When TaPtGe (P21/m) is calculated with LDA, the unit cell volume (Z = 2) is 93.94 Å³ and the volume per atom is 15.66 Å³.